First-principles data

1. AuPdTi2 (P4/mmm): r2SCAN ΔHf -0.49 eV atom⁻¹
2. Zn2MgP2 (P-3m1): LAK ΔHf -0.47 eV atom⁻¹
3. stannite copper cadmium germanium selenide: HSE06 ΔHf -0.47 eV atom⁻¹
4. HgNa2SiS3Se (Cm): BEEF-vdW ΔHf -0.76 eV atom⁻¹
5. SiGe5 (P-4m2): HSE06 ΔHf 0.01 eV atom⁻¹
6. Ga2Mn9Ti6Si (P6_322): PBEsol ΔHf -0.39 eV atom⁻¹
7. In4GaAs4Sb (R3m): optB88-vdW (remark: doubtful: it includes the strain energy of another functional's geometry) ΔHf -0.17 eV atom⁻¹
8. SnNi9Sb2 (P4/mmm): r2SCAN ΔHf -0.11 eV atom⁻¹
9. Li2CP2 (I4/mmm): PBEsol ΔHf 0.04 eV atom⁻¹
10. AlInZrMg (Pmmm): r2SCAN ΔHf -0.37 eV atom⁻¹
11. AuIrBaSb2 (P4/nmm): r2SCAN+rVV10 ΔHf -0.70 eV atom⁻¹
12. L12 SnPd3: PET-OMATPES (a learned potential that was trained on r2SCAN), at its own relaxed structure and not DFT's ΔHf -0.49 eV atom⁻¹
13. Ga2Zn2Au2Y (R-3m): r2SCAN ΔHf -0.43 eV atom⁻¹
14. Ba2Cu2FeO6 (R-3m): r2SCAN+U ΔHf -1.74 eV atom⁻¹
15. AgSr (Pnma): r2SCAN ΔHf -0.29 eV atom⁻¹
16. SnTi2CaO6 (Pmn2_1): r2SCAN ΔHf -2.92 eV atom⁻¹
17. FeFrS2 (C2/c): r2SCAN+rVV10 ΔHf -1.06 eV atom⁻¹
18. CuPd8 (I4/mmm): r2SCAN ΔHf -0.03 eV atom⁻¹
19. InZnCa (Pnma): r2SCAN ΔHf -0.47 eV atom⁻¹
20. ZrTeO5 (C2/c): r2SCAN ΔHf -2.17 eV atom⁻¹
21. Al9Pt2Ca (I4_1/amd): r2SCAN ΔHf -0.54 eV atom⁻¹
22. Sn2InAg6 (C2/m): PBEsol ΔHf 0.02 eV atom⁻¹
23. AgNa3Br3I (Cm): PET-OMat-S (machine-learned potential) ΔHf -1.28 eV atom⁻¹
24. orthorhombic dicadmium stannate: r2SCANh ΔHf -1.54 eV atom⁻¹
25. Pb2CoWO6 (lead cobalt tungstate) (C2/m): r2SCAN+U ΔHf -1.71 eV atom⁻¹
26. KRbGeSeS2 (C2/m): r2SCAN+rVV10 ΔHf -1.08 eV atom⁻¹
27. SnMgPAs (I2_12_12_1): PET-MAD-S 1.6 (machine-learned potential) ΔHf -0.40 eV atom⁻¹
28. ULi4F8 (Pnma): r2SCAN+U ΔHf -3.50 eV atom⁻¹
29. Mo5Nb2 (C2/m): PET-OMAD-S (machine-learned potential) ΔHf -0.09 eV atom⁻¹
30. Sc3O4Br (P4/mmm): HSE06 ΔHf -3.27 eV atom⁻¹
31. Ru2ScGeP (I4mm): LDA ΔHf -0.82 eV atom⁻¹
32. Sn5Si (P1): r2SCAN ΔHf 0.04 eV atom⁻¹